{"compound": "Ba3WO6", "space_group": "Fm-3m", "method": "HSE06", "electron complexity factor (HSE06)": 3.8, "me* (HSE06, lightest direction) [m₀]": 0.69, "largest principal electron effective mass (HSE06) [m₀]": 0.69, "smallest HSE06-calculated vertical energy difference between the electron band and the next band near the CB edge [eV]": 1.14, "assured Fermi surface complexity factor for electrons from HSE06": 3.8, "assured DOS mass md* for electrons from HSE06 [m₀]": 1.66}
{"compound": "Au1 Ga1 S3 Zn1", "space_group": "Cm", "method": "HSE06", "electron complexity factor (HSE06)": 1, "me* (HSE06, lightest direction) [m₀]": 0.16, "largest principal electron effective mass (HSE06) [m₀]": 0.19, "smallest HSE06-calculated vertical energy difference between the electron band and the next band near the CB edge [eV]": 1.79, "assured Fermi surface complexity factor for electrons from HSE06": 1, "assured DOS mass md* for electrons from HSE06 [m₀]": 0.17}